[r²SCAN+rVV10 with HSE06 band edges] Pt (111) on a Sr4As2O (001) substrate (remark: this method failed a lab check: a barrier's change between two metals on one substrate): electron injection barrier = 0.603 eV, hole injection barrier = 1.14 eV
[r²SCAN+rVV10] trigonal SiO2 (10-10)/Ge2ON2 (110): minimum atom–atom distance between film and substrate = 1.74 Å
[r²SCAN+rVV10 with HSE06 band edges] LiBaAs (lithium barium arsenide) (space group P-6m2), As interstitial (As_i), at the chemical potential limit most favorable to the defect: charge-state -1 formation energy (E_F at the VB maximum) = 2.52 eV
[r²SCAN+U] RaCrF4 (space group I4/mcm): ⟨q_Bader⟩(Ra) = 1.78 e, ⟨q_Bader⟩(Cr) = 1.55 e, ⟨q_Bader⟩(F) = -0.83 e